{"compound": "Li4Be3(PO4)3Br", "space_group": "P-43n", "method": "DFT-r2SCAN", "entropy of lattice vibrations at 50 K [J/(mol K)]": 16, "entropy of lattice vibrations at 100 K [J/(mol K)]": 67, "entropy of lattice vibrations at 200 K [J/(mol K)]": 189, "entropy of lattice vibrations at 298 K [J/(mol K)]": 310, "entropy of lattice vibrations at 600 K [J/(mol K)]": 607, "entropy of lattice vibrations at 1000 K [J/(mol K)]": 872}
{"compound": "CoNiKTe₂", "space_group": "I4̄m2", "system": "double counting: fixed, bands: pbesol, kelvin: 600", "method": "PBEsol+DMFT at 600 K with a fixed double counting", "magnetic-ion share of the DMFT DOS at the gap edge where that share is smaller (0 if gapless or if a wide band sets the gap) [%]": 0.00, "electronic heat capacity coefficient by DMFT [mJ/(mol K²)]": 29.5}
{"compound": "LaCeN2", "space_group": "R-3m", "method": "DFT-r2SCAN", "energy above the ground-state hull [meV per atom]": 0.0, "cohesive energy per atom [eV per atom]": 5.99, "electronic DOS g(EF) [per eV per atom]": 0.57, "unrenormalised electronic heat capacity coefficient [mJ/(mol K²)]": 5.36, "ρ [g/cm3]": 7.35}
{"compound": "Nb₂Hf₂C₃N", "space_group": "Pmmm", "method": "PBEsol+DMFT", "Sommerfeld coefficient γ [mJ/(mol K²)]": 4.544}
{"compound": "ZrCrSe₄", "space_group": "P2/m", "method": "r²SCAN+rVV10", "energy above the ground-state hull [meV per atom]": 88, "cohesive energy per atom [eV per atom]": 4.49, "electronic DOS g(EF) [per eV per atom]": 0.42, "unrenormalised electronic heat capacity coefficient [mJ/(mol K²)]": 5.94, "ρ [g/cm3]": 5.58}
{"compound": "VO2(B) (VO2)", "space_group": "C2/m", "experiment": "density 4.05 g/cm³ (VO2(B)); VO2 (monoclinic, P21/c): cohesive energy 5.9241 eV per atom (0 K)", "method": "DFT-r2SCAN", "energy above the ground-state hull [meV per atom]": 0.0, "cohesive energy per atom [eV per atom]": 6.09, "electronic DOS g(EF) [per eV per atom]": 0.30, "unrenormalised electronic heat capacity coefficient [mJ/(mol K²)]": 2.10, "ρ [g/cm3]": 4.07}
{"compound": "La3Mg3AuTl2", "space_group": "P-62m", "method": "DFT-r2SCAN", "energy above the ground-state hull [meV per atom]": 5, "cohesive energy per atom [eV per atom]": 3.28, "electronic DOS g(EF) [per eV per atom]": 0.94, "unrenormalised electronic heat capacity coefficient [mJ/(mol K²)]": 19.89, "ρ [g/cm3]": 7.31, "formation energy per atom including spin-orbit coupling [eV per atom]": -0.596}
{"compound": "Zr2GaN", "space_group": "P63/mmc", "system": "element: Ga", "method": "a learned potential, harmonic, on a structure that the potential relaxed and DFT didn't", "ω_upper/ω_lower of the lowest phonon gap (MLIP, 1 if none)": 1.72, "ZPE (MLIP) [meV per atom]": 48.3, "vibrational entropy at 298 K from a machine-learning potential [J/(mol K)]": 103.2, "gallium phonon band centre from a machine-learned interatomic potential [cm⁻¹]": 137, "√⟨u²⟩ per Cartesian direction for Ga at T = 298 K (machine-learned force field) [Å]": 0.094}